DFT results

crystal & symmetry & functional & real part ε$_1$ of the complex permittivity for 633 nm light & imaginary part of the dielectric function at 633 nm \\
\hline
tetragonal YCuSi & I4$_1$md & r²SCAN & -5.3 & 7.5 \\